Simulation summary

formula & symmetry & case & method & remark & result \\
\hline
Hf2VCN2 & Cm & - & PBEsol & - & wavenumber of the lowest-lying optical phonon at the Brillouin zone centre (negative if imaginary) 108.8 cm⁻¹ \\
barium tantalum fluoride BaTaF7 & P21/m & - & r²SCAN & - & √⟨u²⟩ per Cartesian component for Ba at 0 K 0.038 Å; √⟨u²⟩ per Cartesian component for Ta at 0 K 0.032 Å; √⟨u²⟩ per Cartesian component for F at 0 K 0.069 Å \\
delafossite silver aluminate & No. 166 & - & r²SCAN & - & density ρ 6.29 g cm⁻³; ΔE vs. competing phases -59 meV/atom; cohesive energy of the solid 5.22 eV/atom \\
Fm$\bar{3}$m HfB$_{12}$ (100) on top of P2$_1$/c La$_2$SiO$_5$ (100) & - & - & r²SCAN+rVV10 & this method failed a lab check: work of separation & work of interfacial separation 1.73 J/m² \\
Ba$_2$P$_7$I & No. 11 & - & r²SCAN+rVV10 & - & ω$_{max}$ 474 cm⁻¹; mean phonon frequency 220 cm⁻¹; Debye temperature θ$_D$ from the average phonon frequency 421 K; width of the largest phonon bandgap 64 cm⁻¹; ZPE 40.8 meV/atom; c$_V$(298 K) 0.356 kJ/(kg K) \\
Sr$_2$YMg$_9$ & No. 166 & - & r²SCAN & - & interband part of Im ε(ω) at a photon energy of 3 eV 8.0; interband part of Im ε(ω) at a photon energy of 5 eV 1.8 \\
Cs$_2$AgNbS$_4$ & No. 70 & at T = 300 K & r²SCAN+rVV10 & - & frequency at 50% cumulative lattice thermal conductivity 25 cm⁻¹; frequency at 90% cumulative lattice thermal conductivity 111 cm⁻¹ \\
MgMn6(PO4)6 & P1 & - & HSE06 & - & size of the largest magnetic moment inside any manganese atomic sphere 4.12 μB \\
La$_3$MnGa$_5$O$_{14}$ & No. 150 & - & HSE06 & - & high-frequency dielectric constant ε$_∞$ 3.90; n 1.97; birefringence 0.042; sub-bandgap reflectance 0.107; electronic polarizability volume 34.9 Å³ per formula unit \\
Pb$_4$Sn$_2$S$_5$Se & No. 6 & point defect Br$_{\mathrm{S}}$ (site 1 of 5), 1/20 substitution & MACE-MPA-0 (machine-learned potential) & doubtful: it includes the strain energy of another functional's geometry & substitution energy -0.14 eV \\
Fd$\bar{3}$m Ag$_2$MoO$_4$ (110) on top of P4$_2$/mnm TiO$_2$ (110) & - & - & r²SCAN+rVV10 & - & work of interfacial separation 0.746 J/m²; shortest interatomic distance across the interface 1.90 Å; dipole-induced potential shift at the interface -0.563 eV \\
amorphous Ga$_{16.4}$Sn$_{15.3}$Zn$_{6.5}$O$_{61.8}$ & - & - & r²SCAN+rVV10 & a learned potential made the glass & clamped-ion relative permittivity 3.98; total static dielectric constant 14.7 \\